(1 3 1)-oriented Sc6GeTe5 surface [C2/m] by r2SCAN → specific surface energy 0.48 J m⁻²
LaIrCu [P-6m2] by PBEsol → lowest ω_opt(Γ) (< 0 if imaginary) 84.14 1/cm, ρ_ph(300 K) in the ab plane 34.96 μΩ·cm, phonon contribution to the c-axis resistivity at room temperature 54.97 μΩ·cm, electron-phonon coupling constant λ 0.401, mean free path of electrons at room temperature 4.868 nm
wurtzite BeSe [P63mc], shear strain of +3% between the [1-100] and [11-20] directions by r2SCAN → lowest ω_opt(Γ) (< 0 if imaginary) 100.2 1/cm, lattice thermal conductivity (κ_xx + κ_yy + κ_zz)/3 at room temperature 80.75 W/(m K), κ_lat ⊥ c at room temperature 81.18 W/(m K), κ_L,c(300 K) 79.91 W/(m K), directionally averaged lattice thermal conductivity at room temperature without isotope scattering 182.1 W/(m K)
CrP2 [C2/m], holes by HSE06 with spin–orbit coupling → S at carrier concentration 1e+18 cm⁻³ and T = 600 K 25 uV/K, S at carrier concentration 1e+19 cm⁻³ and T = 600 K 25 uV/K, S at carrier concentration 1e+20 cm⁻³ and T = 600 K 26 uV/K, S at carrier concentration 1e+21 cm⁻³ and T = 600 K 24 uV/K
C4H7CdN3O6S [P-1] by r2SCAN+rVV10 → shortest Cd–O bond length 2.31 angstrom
VCa3N3 [Cmcm], conduction-band electrons by r2SCAN with spin–orbit coupling (remark: The undoped crystal's own electrons and holes change the coefficient by 10 μV/K or more up to 10¹⁹ per cm³ at 900 K, and the second set's often at heavier doping and lower temperature too. Those values hang on the gap, and on giving electrons and holes the same relaxation time. r2SCAN usually makes a gap too narrow. HSE06 gives these bands a gap of 1.89 eV) → maximum power factor per unit relaxation time (PF/τ) at room temperature 11 ×10¹⁰ W/(m K² s), maximum power factor per unit relaxation time (PF/τ) at 600 K 34 ×10¹⁰ W/(m K² s), maximum power factor per unit relaxation time (PF/τ) at 900 K 47 ×10¹⁰ W/(m K² s)
(1 0 1)-oriented V2Mg2CuO8 surface [P21/c], outermost layer O (out of CuO2), subsurface MgO, a half-occupied layer of O, V, O, CuO (out of CuO2), O, V, MgO and 2 O by r2SCAN → m_loc of the uppermost Cu sites 0.63 Bohr magnetons
YSn [Cmcm] by HSE06 → lowest ω_opt(Γ) (< 0 if imaginary) 72.75 1/cm
RuTiZr [P4/nmm] by r2SCAN → Zr 4d PDOS at E_F (states/eV/Zr atom) 0.93, Ti 3d PDOS at E_F (states/eV/Ti atom) 0.97, Ru 4d PDOS at E_F (states/eV/Ru atom) 0.49
ReKF5 [C2/c] by r2SCAN → energy above the convex hull 45 meV per atom, atomisation energy per atom 4.38 eV per atom, density 4.05 g/cm^3, formation energy E_f calculated with spin–orbit coupling (SOC) -2.544 eV per atom
Ti(0001) on top of Al-terminated Ti2AlC(0001) by r2SCAN+rVV10 → vertical distance across the interface 2.27 angstrom
InN, N(In) defect, Δμ from equilibrium with the host's decomposition products by r2SCAN with HSE06 band edges → formation energy E_f of the defect with charge +1 for a Fermi level at the top of the valence band 5.89 eV